Simulation summary

According to SevenNet-0 (machine-learned potential), wurtzite CdS has a unit-cell volume of 105.1 Å³, a number of formula units Z of 2 and a volume per atom of 26.27 Å³.
According to PBEsol, tetragonal GaHg3Sr (I4mm, No. 107) has a unit-cell volume (10 atoms) of 245.8 Å³ and a volume per atom of 24.58 Å³.